First-principles data

Compound	Space group	Theory	Result
Ba<sub>2</sub>AlTaO<sub>6</sub>	#225	GGA-PBEsol	unit cell volume 505.5 Å³; number of formula units Z 4; volume per atom 12.64 Å³
CdSnO2	P4mm	LDA	unit cell volume (Z = 1) 63.20 Å³
CdZn<sub>3</sub>S<sub>3</sub>Se	#38	LAK	unit cell volume (16 atoms) 362.2 Å³
cubic SnTe	-	MS-B86bl	volume of the unit cell 255.5 Å³; number of atoms in the cell 8
In<sub>7</sub>GaO<sub>12</sub>	#15	r²SCAN	volume of the unit cell (80 atoms) 1014 Å³
MnScN2	I41/amd	r²SCAN	volume of the unit cell 332.2 Å³; number of formula units Z 8
K<sub>2</sub>NaSbS<sub>3</sub>	#9	r²SCAN	unit-cell volume (Z = 4) 790.4 Å³
Li2AuSn2	I41/amd	PET-OMAD-S (machine-learned potential)	volume of the unit cell 405.7 Å³; number of formula units Z 4
Ga<sub>3</sub>Al<sub>3</sub>N<sub>5</sub>P	#156	PET-OMat-S (machine-learned potential)	cell volume V (12 atoms) 148.6 Å³
Sc<sub>2</sub>TiAs<sub>3</sub>	#139	GGA-PBEsol	unit cell volume (Z = 2) 224.9 Å³
Cs<sub>2</sub>PdSe<sub>2</sub>	#55	HSE	volume of the conventional unit cell 330.5 Å³; number of formula units Z 2
AcTh2Pt3Sn3	P63/mcm	r²SCAN	cell volume 456.3 Å³; number of formula units Z 2
Al<sub>2</sub>Ga<sub>4</sub>SeS<sub>5</sub>	#8	rev-vdW-DF2	cell volume V 538.3 Å³; number of formula units Z 2
Pd<sub>3</sub>Pt<sub>3</sub>Ge<sub>8</sub>	#10	GGA-PBEsol	unit cell volume 242.1 Å³; number of atoms in the cell 14; volume per atom 17.29 Å³
Th<sub>2</sub>Ta<sub>2</sub>C<sub>3</sub>	#12	GGA-PBEsol	cell volume (Z = 2) 215.7 Å³
Hf<sub>3</sub>ZrCN<sub>3</sub>	#71	PET-MAD-S 1.6 (machine-learned potential)	unit cell volume (Z = 2) 192.0 Å³; volume per atom 12.00 Å³
half-Heusler YPtSb	-	GGA-PBE	unit cell volume (12 atoms) 289.6 Å³; volume per atom 24.13 Å³
Cu5ZnSe	P4/mmm	r2SCAN+rVV10	unit-cell volume 94.09 Å³; number of formula units Z 1
HoErN<sub>2</sub>	#166	r2SCAN+rVV10	conventional cell volume (hexagonal axes) 168.7 Å³; number of formula units Z 3
MgCu<sub>2</sub>Zn<sub>2</sub>O<sub>5</sub>	#160	SevenNet-l3i5 (machine-learned potential)	unit cell volume (hexagonal axes) 362.8 Å³; number of formula units Z 3
InAl4N5	I-4	r²SCAN	cell volume 225.4 Å³; number of atoms in the cell 20; volume per atom 11.27 Å³
In2Ga2S5Se	C2	HSE	conventional cell volume (20 atoms) 413.1 Å³
Cr3CN	Cmcm	GGA-PBEsol	unit cell volume 171.1 Å³; number of atoms in the cell 20
HgI2	I41/amd	PET-MAD-S 1.6+D3(BJ) (machine-learned potential)	cell volume 1930 Å³; number of formula units Z 16